Calculated properties

According to HSE06, LaGa2AlN4 [P3121, #152] has a computed band gap of 3.02 eV. According to r2SCAN+rVV10, Tl2NdTbSe4 [P2/m] (remark: 4f levels left out) has a computed band gap of 1.29 eV. According to N12, WPO4 [Cmcm, #63] (P = 15 GPa) (remark: doubtful: a missing or small moment may come from starting with too little spin, or none) has a computed band gap of 0.00 eV. At the PBEsol+D3(BJ) level, a (010) slab of Ca3Ga4Al2 [C2/m, #12] (film 8.8 angstroms in thickness) shows a computed band gap of 0.00 eV. At the PBEsol level, ordered K0.25Cs0.75I [Cmmm, #65] shows a computed band gap of 3.81 eV. According to HSE06, (N2H6)Cl2 [Pa-3, #205] has a computed band gap of 6.88 eV. At the HLE16 level, a (100) slab of B3N2As [I-4m2, #119] (film 8.5 angstroms in thickness) shows a computed band gap of 0.00 eV. According to HSE06, CaTi4N6 [Cmcm] has a computed band gap of 1.09 eV. At the HSE06 level, ordered Si0.5Sn0.5 [P-6m2, #187] shows a computed band gap of 0.67 eV. At the r2SCAN+rVV10 level, MoReON3H2 [Pm, #6] shows a computed band gap of 0.54 eV. According to DD-r2SCANH, Be2B2O5 [Cm, #8] has a computed band gap of 10.66 eV. According to HISS, Ti3Nb3Ir2 [Pmm2, #25] has a computed band gap of 0.00 eV.